Calculations on Fe₄Co₃Ni (I4/mmm, #139) with MACE-MPA-0 (machine-learned potential) yield a bulk modulus B0 of 196 GPa.
Calculations on CuNb₂Te₄ (Pm, #6) with r2SCAN yield a bulk modulus B0 of 61 GPa.
With r2SCAN, we obtain for RhZnSn (P4/nmm) a bulk modulus B0 of 135 GPa.
With r2SCAN, we obtain for TaVW₄Mo₂ (P4̄m2, #115) a bulk modulus B0 of 279 GPa.